We ran PET-OMat-S+D3(BJ) (machine-learned potential) on wurtsalt ZrZnN$_{2}$ and found that its unit cell volume (4 atoms) is 48.89 Å³.